With MACE-MPA-0 (machine-learned potential), we obtain for L12 Ni3Si a cell volume of 43.08 Å³ and a number of atoms in the cell of 4.

With HSE06+D3(BJ), we obtain for In3Te4 in No. 166 a unit cell volume (hexagonal axes, Z = 3) of 609.5 Å³.

With HSE06+D3, we obtain for YInS3 in No. 8 a conventional cell volume (Z = 2) of 255.2 Å³ and a volume per atom of 25.52 Å³.

Calculations on Sr3WN3 in No. 63 with DFT (r2SCAN) yield a unit cell volume (28 atoms) of 547.7 Å³ and a volume per atom of 19.56 Å³.

Calculations on RbNaPb2Sb2 in Cm with PET-MAD-S 1.6 (machine-learned potential) yield a cell volume V of 439.0 Å³ and a number of formula units Z of 2.

Calculations on P4SO7 in No. 2 with r2SCAN+D3(BJ) yield a unit cell volume (Z = 2) of 356.1 Å³ and a volume per atom of 14.84 Å³.

Calculations on Y9ON6F5 in No. 8 with DFT (r2SCAN) yield a unit cell volume of 592.2 Å³ and a number of atoms in the cell of 42.

With hybrid DFT (HSE06), we obtain for Ta5Nb3 in No. 229 a unit cell volume of 288.1 Å³ and a number of formula units Z of 2.

With r2SCAN+U, we obtain for Ba3TiNb2O9 in No. 164 a unit-cell volume of 202.2 Å³, a number of formula units Z of 1 and a volume per atom of 13.48 Å³.

Calculations on Li2YAtO6 in No. 148 with DFT (r2SCAN) yield a unit cell volume (hexagonal axes) of 368.7 Å³ and a number of atoms in the cell of 30.

With DFT (PBEsol), we obtain for Sn3Ge3Si4 in No. 44 (remark: doubtful: it relaxed to a cell whose proportions differ from the given one's by over 8%) a unit cell volume of 495.9 Å³ and a number of formula units Z of 2.

With DFT (PBEsol), we obtain for Mn4CoNiAl2 in No. 115 (remark: doubtful) a conventional cell volume (Z = 1) of 91.17 Å³ and a volume per atom of 11.40 Å³.